Computed values

Within PBEsol, SnSi2 [I4_1/amd] is found to have a cell volume (12 atoms) of 292.8 Å³ and a volume per atom of 24.40 Å³. Within r2SCAN+rVV10, Ca(AsF6)2 [P-4m2] is found to have a conventional cell volume (15 atoms) of 208.4 Å³. Within LDA, pilsenite (Bi4Te3) [R-3m] is found to have a unit cell volume (hexagonal axes, Z = 3) of 691.1 Å³. Cd6SnO8 [Fm-3m] was studied in r2SCAN, where its volume of the unit cell equals 831.5 Å³ and its number of formula units Z equals 4. Within MACE-MPA-0 (machine-learned potential), NaBiHf2O6 [P4mm] is found to have a unit cell volume (Z = 1) of 143.5 Å³ and a volume per atom of 14.35 Å³. InGaSe2 [P6_3mc] was studied in PBE+D3(BJ), where its unit-cell volume equals 215.3 Å³ and its number of formula units Z equals 2. Ca3B2N4 [Pm-3m] was studied in r2SCAN, where its cell volume (27 atoms) equals 380.7 Å³ and its volume per atom equals 14.10 Å³. Within PET-OMAD-S+D3(BJ) (machine-learned potential), AgLiCdSiSeS3 [P1] is found to have a unit cell volume of 165.6 Å³, a number of atoms in the cell of 8 and a volume per atom of 20.70 Å³. Sc2RhSn [P4/mmm] was studied in r2SCAN, where its volume of the conventional unit cell (Z = 1) equals 78.48 Å³ and its volume per atom equals 19.62 Å³. Within r2SCAN, PrOs4Si2 [Cmmm] is found to have a volume of the conventional unit cell (Z = 2) of 227.1 Å³. Within PBEsol+D3(BJ), magnesium ditelluride [P6_3/mmc] is found to have a cell volume (Z = 2) of 184.8 Å³. Within r2SCAN, Ge2SiN4 [Pm] is found to have a cell volume of 165.4 Å³ and a number of formula units Z of 2. ZrTiSn2 [Pmn2_1] was studied in PET-MAD-S 1.6 (machine-learned potential), where its volume of the unit cell equals 174.2 Å³ and its number of atoms in the cell equals 8. Within PBE, ZrNbGaC [P-3m1] is found to have a unit cell volume (Z = 2) of 126.6 Å³ and a volume per atom of 15.82 Å³. Ca2Mn2N [P4/mmm] was studied in CHGNet 0.3.0 (machine-learned potential), where its cell volume V (5 atoms) equals 96.97 Å³. Li5NI2 [Immm] was studied in PET-OMAD-S+D3(BJ) (machine-learned potential), where its unit cell volume equals 294.1 Å³ and its number of formula units Z equals 2. Within PET-MAD-S 1.6 (machine-learned potential), Sn5C3Si2 [Cm] is found to have a volume of the conventional unit cell of 400.0 Å³ and a number of formula units Z of 2. Y2CuZnP2O2 [P-4m2] was studied in HSE06, where its unit cell volume equals 127.6 Å³ and its number of atoms in the cell equals 8. Within r2SCAN, Ca2Pd2Al [C2/c] is found to have a unit cell volume (Z = 4) of 433.2 Å³. Ti2IrPd [P4/mmm] was studied in r2SCAN, where its unit cell volume (4 atoms) equals 60.84 Å³. Within r2SCAN+rVV10, BaPbSn2Te4 [P2/m] is found to have a unit cell volume of 282.4 Å³, a number of formula units Z of 1 and a volume per atom of 35.30 Å³. Nb2Ni9Ag [P4/mmm] was studied in r2SCAN, where its unit cell volume equals 144.6 Å³ and its number of formula units Z equals 1. vacancy-ordered double perovskite cesium tellurium chloride was studied in PET-OMat-S (machine-learned potential), where its unit cell volume equals 1275 Å³ and its number of formula units Z equals 4. chalcopyrite CuBSe2 [I-42d] was studied in HSE06, where its cell volume V equals 271.5 Å³ and its number of formula units Z equals 4. SnGeO4 [P2_1/c] was studied in rigid-ion Morse (force field), where its cell volume equals 127.4 Å³, its number of atoms in the cell equals 12 and its volume per atom equals 10.62 Å³. Within HSEsol, CdAsP [I212121] is found to have a unit cell volume of 276.1 Å³ and a number of formula units Z of 4. WMoCuAl9 [P312] was studied in r2SCAN, where its conventional cell volume (12 atoms) equals 178.4 Å³. VMnSi2 [F-43m] was studied in PBEsol, where its cell volume (16 atoms) equals 188.3 Å³ and its volume per atom equals 11.77 Å³. Pu2InSi [P4/mmm] was studied in LDA (remark: not the ground state), where its volume of the unit cell equals 83.40 Å³ and its number of formula units Z equals 1. Within r2SCAN, Ir4Rh5Ni [P4/mmm] is found to have a volume of the conventional unit cell (10 atoms) of 136.7 Å³. Within GFN1-xTB (tight binding), InGaAlAs3 [Pmm2] is found to have a cell volume V of 282.7 Å³, a number of formula units Z of 2 and a volume per atom of 23.56 Å³. Within PBEsol, NiFe3N [Pm-3m] is found to have a unit cell volume of 51.92 Å³ and a number of formula units Z of 1.